Simulation summary

1. La$_4$Bi$_2$SbSe (No. 10): r2SCAN+rVV10 La–Se nearest-neighbor distance 3.18 Å, La–Sb nearest-neighbor distance 3.21 Å, La–Bi nearest-neighbor distance 3.26 Å
2. monoclinic Sr$_2$ZnWO$_6$, La-on-Sr substitution: HSE06 (remark: further charges may be stable; The perfect crystal gains by a distortion that a defect or a carrier set off in another calculation, so it is probably unstable at 0 K, and these numbers are for the undistorted form) (+1/0) thermodynamic transition level above the valence band edge 3.92 eV, (+1/0) thermodynamic transition level below the conduction band edge 0.66 eV
3. Y$_2$IrSi$_3$ (No. 69): r2SCAN average atomic basin volume of yttrium from Bader analysis 15.1 Å^3, average atomic basin volume of iridium from Bader analysis 28.0 Å^3, average atomic basin volume of silicon from Bader analysis 19.4 Å^3
4. Ca2Pd3SnGe4 (P-4m2): r2SCAN plasma frequency 4.32 eV, square root of the mean-square Fermi velocity 6.47 ×10⁵ m/s, ρλ 18.0 ×10⁻¹⁶ Ω m², lowest Drude plasma frequency 3.41 eV, ω$_p$,max 4.72 eV, product of resistivity and electron mean free path along the most favourable axis 15.8 ×10⁻¹⁶ Ω m²